Computed values

Hf2CuGe (space group P4/mmm) by MACE-MPA-0 (machine-learned potential) => lowest q = 0 optical phonon frequency ν_opt (minus sign if imaginary) 47.30 cm^-1
BaCo2(PO4)2 (space group R-3), at 600 kelvin by r²SCAN+U => phonon thermal conductivity in the a direction inside one 100 nm grain 2.2 W/m-K, single-grain lattice thermal conductivity κl (b axis, 100 nm grain) 2.2 W/m-K, phonon thermal conductivity in the c direction inside one 100 nm grain 1.1 W/m-K
SrBi (space group C2/m) by r²SCAN+rVV10 => absorptive part ε2 of the interband dielectric function averaged from 800 to 2500 nm 5.4
Sr2CuOsO6(112) surface (space group I4/m), outermost layer half a layer of O, subsurface O by r2SCAN => local magnetic moment of the topmost Os atoms 0.39 μB, local magnetic moment of the topmost Cu atoms 0.22 μB
LiBaCeTe3 (space group Cmcm) by r²SCAN+rVV10 => abs(CQ) for Ba 20.0 MHz, maximum barium nuclear quadrupole resonance (NQR) frequency 10.2 MHz
NaUI4Cl2 (space group C2) by r²SCAN+U shifted to the HSE06 gap => calculated E_onset − Eg 0.05 eV, direct optical absorption onset E_onset at 10 μm⁻¹ 2.14 eV, optical absorption coefficient for vertical transitions at a wavelength of 589 nm 8.4 per μm, limiting efficiency of a 0.5-micrometre-thick solar cell based on the direct absorption spectrum 22.9 %
amorphous 60ZrO2–40WO3 (mol%) by r²SCAN+rVV10 (remark: a learned potential made the glass) => density ρ 5.88 g/cm^3
Na3NiO3 (space group P-1) by r²SCAN+U => magnetization M 0.0 Bohr magnetons per atom
Sc2AsSe (space group P6_3/mmc) by r2SCAN => elastic stiffness constant C11 154 GPa, elastic stiffness constant C12 49.1 GPa, elastic stiffness constant C13 57.5 GPa, elastic stiffness constant C33 167 GPa, elastic stiffness constant C44 71.1 GPa
sinoite (disilicon dinitride oxide), germanium substituting for silicon (Ge(Si)), in the growth regime where the defect forms most readily by r²SCAN with HSE06 band edges => formation energy E_f of the defect with charge 0 for a Fermi level at the top of the valence band 1.48 eV, formation energy E_f of the defect with charge -1 for a Fermi level at the top of the valence band 7.29 eV, formation energy E_f of the defect with charge -2 for a Fermi level at the top of the valence band 12.02 eV, formation energy E_f of the defect with charge -3 for a Fermi level at the top of the valence band 18.88 eV, formation energy E_f of the defect with charge -4 for a Fermi level at the top of the valence band 25.68 eV
Sr3Cr2NbO9 (space group P-3m1) by r²SCAN+U => average QTAIM atomic volume of Sr 15.4 Å^3, average QTAIM atomic volume of Cr 7.0 Å^3, average QTAIM atomic volume of Nb 8.6 Å^3, average QTAIM atomic volume of O 12.2 Å^3
Mg2HfTiN4 (space group P2/m) by PBEsol => average volume per atom 10 A^3/atom